With DFT-r2SCAN, we obtain for orthorhombic Zn4LaCa2 (Immm) an elastic constant (C44) of 25.5 GPa, an elastic constant (C55) of 18.7 GPa and an elastic constant (C66) of 24.0 GPa.
Calculations on orthorhombic In2Ba3Ge2 (Immm) with DFT-r2SCAN yield an absorption of a small sphere in water (400 to 700 nm) of 13 μm²/μm³ and an absorption of a small sphere in water (700 to 1350 nm) of 4.5 μm²/μm³.
With PET-OMAD-S (machine-learned potential), we obtain for orthorhombic BiMgCaSrSb (Cmc21) a lowest optical phonon at the zone centre (negative if imaginary) of 44.46 cm⁻¹, a mean lattice thermal conductivity at 300 K of 1.366 W/(m K) and a mean lattice thermal conductivity at 300 K with a single isotope of each element of 1.381 W/(m K).
With DFT-r2SCAN, we obtain for germanium dissolved at low concentration in cubic Co3Fe (Fm-3m) (remark: it replaces Co) a heat of solution at saturation of 0.03 eV and a change of volume of 2.1 Å³ per solute atom.
With r2SCAN+rVV10, we obtain for tetragonal ScCuTe (P4/nmm) a computed band gap of 0.00 eV.
With DFT-r2SCAN, we obtain for HfZr2Ag (P4/mmm) an energy of formation of -0.07 eV/atom.
Calculations on amorphous Si75Y25 oxide with r2SCAN+rVV10 (remark: a learned potential made the glass) yield a mean Born charge (O) of -1.77 e, a mean Born charge (Si) of 3.26 e and a mean Born charge (Y) of 3.56 e.
With DFT-r2SCAN, we obtain for ilmenite-type LiAsO3 (R-3) an energy above hull of 0.0 meV/atom, a cohesive energy of 4.31 eV/atom and a density of 4.54 g/cm³. In experiments on LiAsO3 (C2/c), the density is 3.66 g/cm³ (single crystal, pycnometry).
With DFT-r2SCAN, we obtain for monoclinic ZrHfCa2SbP3 (Pm) an energy of formation of -1.30 eV/atom.
With r2SCAN+D3(BJ), we obtain for a (100)-oriented surface of orthorhombic V3C (Pmmn) (t_film = 4.1 Å) a work function of 4.47 eV.
Calculations on tetragonal CoIrSr2Si2 (P-4m2) with DFT-HSE06 yield a computed band gap of 0.00 eV.
Calculations on 99Ru Mössbauer spectroscopy of monoclinic RuNb6Ti2 (C2/m) with DFT-r2SCAN yield an isomer shift against Ru metal (Ru) of 0.08 mm/s, a quadrupole coupling (Ru) of 0.46 mm/s, a field gradient Vzz (Ru) of 5.93 ×10²¹ V/m² and a field gradient's asymmetry (Ru) of 0.73.
Calculations on orthorhombic SnAlMg6 (Amm2) with DFT-r2SCAN yield an electrons per atom (filled shells, Al 3p) of 3.1, a band centre from the Fermi level (filled shells, Al 3p) of -2.83 eV, an electrons per atom (filled shells, Sn 5s) of 1.7, a band centre from the Fermi level (filled shells, Sn 5s) of -7.44 eV, an electrons per atom (filled shells, Sn 5p) of 3.8 and a band centre from the Fermi level (filled shells, Sn 5p) of -3.10 eV.
Calculations on triclinic C12H15N3S (P-1) with r2SCAN+rVV10 yield a computed band gap of 2.96 eV.
With DFT-r2SCAN, we obtain for trigonal RhSrTeO6 (P312) a net moment of 0.11 μB/atom.
With DFT-r2SCAN, we obtain for a film of HfRh on Si(100) an interface energy of 0.14 J/m².
With DFT-r2SCAN, we obtain for monoclinic PtCs2H4F10 (P21/c) a mean Bader basin volume (Cs) of 34.7 Å³, a mean Bader basin volume (Pt) of 12.2 Å³, a mean Bader basin volume (H) of 1.0 Å³ and a mean Bader basin volume (F) of 16.5 Å³.
With DFT-r2SCAN, we obtain for tetragonal Ag4NiCo (P4/mmm) a lowest optical phonon at the zone centre (negative if imaginary) of 59.87 cm⁻¹.
Calculations on rhombohedral tin hexathiohypodiphosphate (R-3) with r2SCAN+rVV10 and r2SCAN yield a strongest infrared line of 554 cm-1, a strongest infrared line's intensity of 3046 km/mol, a total infrared intensity of 5246 km/mol and a highest polar longitudinal frequency of 588 cm-1.
Calculations on Ga on the Cu site (Ga_Cu) in cubic Cu3AsS4 (P-43m) (site fraction 1/12) with DFT-PBEsol yield a density of states within about 0.4 eV of the Fermi level of 0.365 states/eV per atom.
Calculations on Y3O (P6322) with SevenNet-l3i5 (machine-learned potential) yield a volume of 22.0 Å³/atom.
Calculations on monoclinic RuK2Rb2O4 (C2/m) with DFT-r2SCAN yield a shear modulus of 12.1 GPa, a Young's modulus of 32.5 GPa, a Poisson ratio of 0.34, a density of 3.81 g/cm³, a hydrostatic bulk modulus of 31.5 GPa and a universal anisotropy index of 8.1.
With DFT-r2SCAN, we obtain for Ho2InGe2 (P4/mbm) a quadrupole coupling size (Ge) of 54.2 MHz and a highest NQR line (Ge) of 9.02 MHz.
With r2SCAN+U, we obtain for KCo(SO4)2 (P-1) a Neel temperature of 14 K, a mean field temperature of 37 K, a Curie Weiss temperature of -30 K, a magnon bandwidth of 5.2 meV and a fastest magnon speed of 3.0 km/s.